Simulation summary

* CsScO2 in I-42d: r²SCAN m_e* (∥ ab) 0.42 m_e, electron effective mass along c 0.40 m_e
* C16H16N6O12 in P-1: r2SCAN+rVV10 m_e* at 5° from [110] 1.9 m_e, m_e* at 16° from [1−10] 4.5 m_e, electron effective mass at 7° from the normal to the ab plane 14 m_e
* Cs4AgAuSb2 in C2/m: r2SCAN+rVV10 CB effective mass m_e* at 4° from the a* direction 0.39 m_e, conduction-band effective mass at 4° from the c axis 0.48 m_e, effective mass of electrons along the crystallographic b axis 0.56 m_e
* TlSr3NiO6 in C2/c: r2SCAN+U m_e* (3° from [100]) 2.8 m_e, effective mass of electrons along the crystallographic b axis 2.9 m_e, electron effective mass at 3° from the normal to the ab plane 43 m_e
* LiSr3IrO6 in C2/c: r²SCAN effective mass of electrons along the crystallographic b axis 16 m_e, electron effective mass at 7° from the normal to the ab plane 19 m_e, m_e* (7° from [100]) 24 m_e
* Ba2Cu2CmNbO8 in P4/mmm: r²SCAN m_e* (∥ ab) 0.75 m_e, electron effective mass along c 5.9 m_e
* K2CaYbBi2 in P-4m2: r2SCAN+rVV10 m_e* (∥ ab) 0.35 m_e, electron effective mass along c 0.58 m_e
* CsZn4As3 in P4/mmm: r²SCAN m_e* (∥ ab) 0.15 m_e, electron effective mass along c 28 m_e
* triclinic Ag2Mo2O7: r²SCAN m_e* (39° from [100]) 1.5 m_e, conduction-band effective mass at 41° from the c axis 2.7 m_e, conduction-band effective mass 7° off the ac-plane normal 8.0 m_e
* CsSnBrF2 in Cm: r2SCAN+rVV10 m_e* (17° from [100]) 0.49 m_e, effective mass of electrons along the crystallographic b axis 0.60 m_e, electron effective mass at 17° from the normal to the ab plane 1.4 m_e
* TaO(PO4) in Pnma: r²SCAN effective mass of electrons along the crystallographic b axis 0.36 m_e, electron effective mass along c 13 m_e, electron effective mass along a 21 m_e
* K2CeCdS4 in P2/m: r2SCAN+rVV10 effective mass of electrons along the crystallographic b axis 12 m_e
* Ga2Sn2Se5 in Pna2_1: r2SCAN+rVV10 effective mass of electrons along the crystallographic b axis 0.28 m_e, electron effective mass along c 0.40 m_e, electron effective mass along a 2.1 m_e
* LiMnNpO6 in P42nm: r²SCAN m_e* (∥ ab) 38 m_e
* LiO3 in Imm2: r²SCAN electron effective mass along a 1.9 m_e, electron effective mass along c 8.2 m_e, effective mass of electrons along the crystallographic b axis 10 m_e
* TlZrS2Cl in P2_1/m: r2SCAN+rVV10 effective mass of electrons along the crystallographic b axis 0.41 m_e, m_e* (5° from [100]) 3.7 m_e, electron effective mass at 5° from the normal to the ab plane 36 m_e